{"formula": "Y2RhIr3Ge4", "sg": "P-4m2", "xc": "r²SCAN", "unscreened free-carrier plasma energy ħω_p [eV]": 3.92, "lowest principal unscreened plasma frequency [eV]": 2.25, "position of the lowest plasmon resonance [eV]": 18.86, "plasmonic quality factor −ε_1/ε_2 at 633 nm": 0.14, "solar absorptance of an opaque sample [%]": 43, "daylight transmittance of a 10 nm film [%]": 29}
{"formula": "MgHf₂Pd₉", "sg": "P4/mmm, no. 123", "xc": "r²SCAN", "unscreened free-carrier plasma energy ħω_p [eV]": 3.95, "lowest principal unscreened plasma frequency [eV]": 3.03, "position of the lowest plasmon resonance [eV]": 9.35, "solar absorptance of an opaque sample [%]": 46, "daylight transmittance of a 10 nm film [%]": 11, "spectral width of the indefinite-permittivity range [eV]": 0.00}
{"formula": "TiRhIrCu", "sg": "Pmmm, no. 47", "xc": "r²SCAN", "unscreened free-carrier plasma energy ħω_p [eV]": 4.34, "lowest principal unscreened plasma frequency [eV]": 3.32, "position of the lowest plasmon resonance [eV]": 23.07, "solar absorptance of an opaque sample [%]": 37, "daylight transmittance of a 10 nm film [%]": 8, "spectral width of the indefinite-permittivity range [eV]": 0.00}
{"formula": "SrCa₂SnN", "sg": "P4/mmm, no. 123", "xc": "r2SCAN+rVV10", "unscreened free-carrier plasma energy ħω_p [eV]": 2.88, "lowest principal unscreened plasma frequency [eV]": 1.98, "position of the lowest plasmon resonance [eV]": 1.88, "photon-energy span of the clear window above the plasmon [eV]": 0.00, "solar absorptance of an opaque sample [%]": 65, "daylight transmittance of a 10 nm film [%]": 74}
{"formula": "Hf₃Pd₂Al₇", "sg": "R3̄m, no. 166", "xc": "r²SCAN", "unscreened free-carrier plasma energy ħω_p [eV]": 3.30, "lowest principal unscreened plasma frequency [eV]": 3.09, "position of the lowest plasmon resonance [eV]": 17.03, "solar absorptance of an opaque sample [%]": 45, "daylight transmittance of a 10 nm film [%]": 18, "spectral width of the indefinite-permittivity range [eV]": 0.00}
{"formula": "Ba₄IrAuI₂", "sg": "P2/m, no. 10", "xc": "r2SCAN+rVV10", "unscreened free-carrier plasma energy ħω_p [eV]": 2.66, "lowest principal unscreened plasma frequency [eV]": 1.69, "position of the lowest plasmon resonance [eV]": 8.95, "solar absorptance of an opaque sample [%]": 73, "daylight transmittance of a 10 nm film [%]": 66, "spectral width of the indefinite-permittivity range [eV]": 0.27}
{"formula": "CaMg3Ag", "sg": "Cmmm", "xc": "r²SCAN", "unscreened free-carrier plasma energy ħω_p [eV]": 5.33, "lowest principal unscreened plasma frequency [eV]": 4.41, "position of the lowest plasmon resonance [eV]": 9.61, "plasmonic quality factor −ε_1/ε_2 at 633 nm": 1.7, "solar absorptance of an opaque sample [%]": 21, "daylight transmittance of a 10 nm film [%]": 34}
{"formula": "GdNiSi₂", "sg": "Cmcm, no. 63", "xc": "r²SCAN", "unscreened free-carrier plasma energy ħω_p [eV]": 4.54, "lowest principal unscreened plasma frequency [eV]": 3.52, "position of the lowest plasmon resonance [eV]": 16.84, "solar absorptance of an opaque sample [%]": 46, "daylight transmittance of a 10 nm film [%]": 28, "spectral width of the indefinite-permittivity range [eV]": 0.00}
{"formula": "Y4ZnPSe2", "sg": "P2/m", "xc": "r²SCAN", "unscreened free-carrier plasma energy ħω_p [eV]": 2.51, "lowest principal unscreened plasma frequency [eV]": 2.30, "position of the lowest plasmon resonance [eV]": 15.90, "solar absorptance of an opaque sample [%]": 56, "daylight transmittance of a 10 nm film [%]": 53, "spectral width of the indefinite-permittivity range [eV]": 0.00}
{"formula": "BaAl₂", "sg": "C2/m, no. 12", "xc": "r²SCAN", "unscreened free-carrier plasma energy ħω_p [eV]": 3.17, "lowest principal unscreened plasma frequency [eV]": 2.37, "position of the lowest plasmon resonance [eV]": 10.61, "solar absorptance of an opaque sample [%]": 50, "daylight transmittance of a 10 nm film [%]": 25, "spectral width of the indefinite-permittivity range [eV]": 0.00}
{"formula": "Sc₂MgAg", "sg": "P4/mmm, no. 123", "xc": "r²SCAN", "unscreened free-carrier plasma energy ħω_p [eV]": 2.96, "lowest principal unscreened plasma frequency [eV]": 2.22, "position of the lowest plasmon resonance [eV]": 11.59, "plasmonic quality factor −ε_1/ε_2 at 633 nm": 0.22, "solar absorptance of an opaque sample [%]": 42, "daylight transmittance of a 10 nm film [%]": 35}
{"formula": "Sr₂MgAu₃As₄", "sg": "P4̄m2, no. 115", "xc": "r²SCAN", "unscreened free-carrier plasma energy ħω_p [eV]": 3.96, "lowest principal unscreened plasma frequency [eV]": 1.57, "position of the lowest plasmon resonance [eV]": 12.96, "solar absorptance of an opaque sample [%]": 55, "daylight transmittance of a 10 nm film [%]": 37, "spectral width of the indefinite-permittivity range [eV]": 0.71}
{"formula": "ZrPd₆Zn", "sg": "P4/mmm, no. 123", "xc": "r²SCAN", "unscreened free-carrier plasma energy ħω_p [eV]": 4.19, "lowest principal unscreened plasma frequency [eV]": 3.46, "position of the lowest plasmon resonance [eV]": 9.42, "solar absorptance of an opaque sample [%]": 42, "daylight transmittance of a 10 nm film [%]": 11, "spectral width of the indefinite-permittivity range [eV]": 0.00}
{"formula": "La₃AuGa₃Ge₂", "sg": "P6̄2m, no. 189", "xc": "r²SCAN", "unscreened free-carrier plasma energy ħω_p [eV]": 2.83, "lowest principal unscreened plasma frequency [eV]": 2.46, "position of the lowest plasmon resonance [eV]": 13.45, "solar absorptance of an opaque sample [%]": 41, "daylight transmittance of a 10 nm film [%]": 17, "spectral width of the indefinite-permittivity range [eV]": 0.00}
{"formula": "Y₂NiPd", "sg": "P2₁/m, no. 11", "xc": "r²SCAN", "unscreened free-carrier plasma energy ħω_p [eV]": 3.60, "lowest principal unscreened plasma frequency [eV]": 2.88, "position of the lowest plasmon resonance [eV]": 11.83, "plasmonic quality factor −ε_1/ε_2 at 633 nm": 0.12, "solar absorptance of an opaque sample [%]": 42, "daylight transmittance of a 10 nm film [%]": 28}
{"formula": "BaZn₁₃", "sg": "Fm3̄c, no. 226", "xc": "r²SCAN", "unscreened free-carrier plasma energy ħω_p [eV]": 3.56, "position of the lowest plasmon resonance [eV]": 11.14, "plasmonic quality factor −ε_1/ε_2 at 633 nm": 0.21, "solar absorptance of an opaque sample [%]": 32, "daylight transmittance of a 10 nm film [%]": 11, "mean interband ε″ (800–2500 nm)": 56}